Simulation summary

1. orthorhombic YLaO₃: DFT-HSE06 theoretical minimum direct energy gap 6.33 eV, theoretical electronic band gap E_g with SOC included 6.31 eV
2. ZrPbCa₂O₆ [R3, rhombohedral]: DFT-HSE06 theoretical minimum direct energy gap 4.15 eV, theoretical electronic band gap E_g with SOC included 4.01 eV, theoretical spin-orbit-corrected direct band-gap energy 4.17 eV